{"formula": "tetragonal CaAu2S2", "sg": "#141", "xc": "r2SCAN meta-GGA", "elastic constant (C11) [GPa]": 63.4, "elastic constant (C12) [GPa]": 21.9, "elastic constant (C13) [GPa]": 43.1, "elastic constant (C33) [GPa]": 114, "elastic constant (C44) [GPa]": 12.9, "elastic constant (C66) [GPa]": 10.7}
{"formula": "tetragonal YNi6Si6", "sg": "#117", "xc": "r2SCAN meta-GGA", "elastic constant (C11) [GPa]": 296, "elastic constant (C12) [GPa]": 131, "elastic constant (C13) [GPa]": 123, "elastic constant (C33) [GPa]": 303, "elastic constant (C44) [GPa]": 87.9, "elastic constant (C66) [GPa]": 90.4}
{"formula": "tetragonal Cs2AsOF5", "sg": "#107", "xc": "r2SCAN meta-GGA", "elastic constant (C11) [GPa]": 26.7, "elastic constant (C12) [GPa]": 13.8, "elastic constant (C13) [GPa]": 14.2, "elastic constant (C33) [GPa]": 26.1, "elastic constant (C44) [GPa]": 6.9, "elastic constant (C66) [GPa]": 6.0}
{"formula": "orthorhombic Yb3Cu6Sn5", "sg": "#71", "xc": "r2SCAN meta-GGA", "elastic constant (C11) [GPa]": 154, "elastic constant (C12) [GPa]": 53.0, "elastic constant (C13) [GPa]": 56.2, "elastic constant (C22) [GPa]": 122, "elastic constant (C23) [GPa]": 60.3, "elastic constant (C33) [GPa]": 117}
{"formula": "monoclinic MnZnSb", "sg": "#11", "xc": "r2SCAN meta-GGA", "elastic constant (C46) [GPa]": 1.6}
{"formula": "cubic V6RhSn", "sg": "#200", "xc": "r2SCAN meta-GGA", "elastic constant (C11) [GPa]": 315, "elastic constant (C12) [GPa]": 86.5, "elastic constant (C44) [GPa]": 71.9}
{"formula": "tetragonal Y2NiAu3Ga4", "sg": "#115", "xc": "r2SCAN meta-GGA", "elastic constant (C11) [GPa]": 148, "elastic constant (C12) [GPa]": 78.3, "elastic constant (C13) [GPa]": 104, "elastic constant (C33) [GPa]": 155, "elastic constant (C44) [GPa]": 37.1, "elastic constant (C66) [GPa]": 31.8}
{"formula": "V2Te2O7F2", "sg": "P-1", "xc": "r2SCAN+U+rVV10", "elastic constant (C24) [GPa]": 3.2, "elastic constant (C25) [GPa]": 14.6, "elastic constant (C26) [GPa]": -12.5, "elastic constant (C34) [GPa]": -20.2, "elastic constant (C35) [GPa]": 31.4, "elastic constant (C36) [GPa]": -6.0}
{"formula": "monoclinic Cr6C3N", "sg": "#12", "xc": "r2SCAN meta-GGA", "elastic constant (C11) [GPa]": 393, "elastic constant (C12) [GPa]": 108, "elastic constant (C13) [GPa]": 89.2, "elastic constant (C22) [GPa]": 380, "elastic constant (C23) [GPa]": 88.8, "elastic constant (C33) [GPa]": 334}
{"formula": "rhombohedral Mg2Pd3Si", "sg": "#166", "xc": "r2SCAN meta-GGA", "elastic constant (C11) [GPa]": 218, "elastic constant (C12) [GPa]": 82.3, "elastic constant (C13) [GPa]": 81.6, "elastic constant (C33) [GPa]": 253, "elastic constant (C44) [GPa]": 46.5, "elastic constant (C14) [GPa]": 11.3}
{"formula": "trigonal La3GeS2", "sg": "#164", "xc": "r2SCAN+rVV10", "elastic constant (C11) [GPa]": 126, "elastic constant (C12) [GPa]": 40.5, "elastic constant (C13) [GPa]": 53.7, "elastic constant (C33) [GPa]": 98.2, "elastic constant (C44) [GPa]": 57.7, "elastic constant (C14) [GPa]": 20.4}
{"formula": "Na3PaF8", "sg": "I4/mmm", "xc": "r2SCAN meta-GGA", "elastic constant (C11) [GPa]": 101, "elastic constant (C12) [GPa]": 22.9, "elastic constant (C13) [GPa]": 22.1, "elastic constant (C33) [GPa]": 104, "elastic constant (C44) [GPa]": 17.7, "elastic constant (C66) [GPa]": 17.1}
{"formula": "orthorhombic Dy2Rh3Ge5", "sg": "#72", "xc": "r2SCAN meta-GGA", "elastic constant (C11) [GPa]": 210, "elastic constant (C12) [GPa]": 120, "elastic constant (C13) [GPa]": 101, "elastic constant (C22) [GPa]": 218, "elastic constant (C23) [GPa]": 111, "elastic constant (C33) [GPa]": 168}
{"formula": "tetragonal CdV2O4", "sg": "#88", "xc": "r2SCAN+U", "elastic constant (C11) [GPa]": 256, "elastic constant (C12) [GPa]": 126, "elastic constant (C13) [GPa]": 152, "elastic constant (C33) [GPa]": 196, "elastic constant (C44) [GPa]": 70.2, "elastic constant (C66) [GPa]": 35.4}
{"formula": "Co2NiPt3", "sg": "Cmmm", "xc": "r2SCAN meta-GGA", "elastic constant (C11) [GPa]": 327, "elastic constant (C12) [GPa]": 204, "elastic constant (C13) [GPa]": 170, "elastic constant (C22) [GPa]": 326, "elastic constant (C23) [GPa]": 170, "elastic constant (C33) [GPa]": 312}
{"formula": "monoclinic Cs2S2O8 (cesium persulfate)", "sg": "#14", "xc": "r2SCAN meta-GGA", "elastic constant (C44) [GPa]": 5.3, "elastic constant (C55) [GPa]": 9.7, "elastic constant (C66) [GPa]": 14.7, "elastic constant (C15) [GPa]": -2.7, "elastic constant (C25) [GPa]": -1.8, "elastic constant (C35) [GPa]": -3.4}
{"formula": "triclinic NiS2F2", "sg": "#2", "xc": "r2SCAN+rVV10", "elastic constant (C11) [GPa]": 180, "elastic constant (C12) [GPa]": 22.1, "elastic constant (C13) [GPa]": 14.7, "elastic constant (C22) [GPa]": 49.2, "elastic constant (C23) [GPa]": 25.5, "elastic constant (C33) [GPa]": 104}
{"formula": "triclinic Ni2PdSe4", "sg": "#2", "xc": "r2SCAN meta-GGA", "elastic constant (C44) [GPa]": 38.2, "elastic constant (C55) [GPa]": 30.0, "elastic constant (C66) [GPa]": 39.5, "elastic constant (C14) [GPa]": -12.6, "elastic constant (C15) [GPa]": 8.3, "elastic constant (C16) [GPa]": 0.4}
{"formula": "monoclinic NiSb2F8", "sg": "#15", "xc": "r2SCAN+U", "elastic constant (C11) [GPa]": 49.8, "elastic constant (C12) [GPa]": 18.2, "elastic constant (C13) [GPa]": 7.3, "elastic constant (C22) [GPa]": 25.3, "elastic constant (C23) [GPa]": 5.1, "elastic constant (C33) [GPa]": 22.5}
{"formula": "monoclinic Gd(SO4)(OH)", "sg": "#14", "xc": "r2SCAN meta-GGA", "elastic constant (C44) [GPa]": 39.8, "elastic constant (C55) [GPa]": 67.0, "elastic constant (C66) [GPa]": 41.0, "elastic constant (C15) [GPa]": 0.2, "elastic constant (C25) [GPa]": 13.6, "elastic constant (C35) [GPa]": -6.9}
{"formula": "AuGe3Te4", "sg": "Amm2", "xc": "r2SCAN+rVV10", "elastic constant (C11) [GPa]": 109, "elastic constant (C12) [GPa]": 25.7, "elastic constant (C13) [GPa]": 51.0, "elastic constant (C22) [GPa]": 123, "elastic constant (C23) [GPa]": 30.1, "elastic constant (C33) [GPa]": 84.9}
{"formula": "orthorhombic Ca2AlRhO5", "sg": "#36", "xc": "r2SCAN meta-GGA", "elastic constant (C11) [GPa]": 291, "elastic constant (C12) [GPa]": 89.5, "elastic constant (C13) [GPa]": 57.4, "elastic constant (C22) [GPa]": 354, "elastic constant (C23) [GPa]": 98.1, "elastic constant (C33) [GPa]": 126}
{"formula": "monoclinic SrFeF5", "sg": "#14", "xc": "r2SCAN+U", "elastic constant (C44) [GPa]": 22.6, "elastic constant (C55) [GPa]": 21.6, "elastic constant (C66) [GPa]": 26.4, "elastic constant (C15) [GPa]": 5.1, "elastic constant (C25) [GPa]": -4.0, "elastic constant (C35) [GPa]": 0.8}
{"formula": "RhPt7Cu4", "sg": "P-3m1", "xc": "r2SCAN meta-GGA", "elastic constant (C11) [GPa]": 393, "elastic constant (C12) [GPa]": 168, "elastic constant (C13) [GPa]": 160, "elastic constant (C33) [GPa]": 340, "elastic constant (C44) [GPa]": 56.4, "elastic constant (C14) [GPa]": -19.4}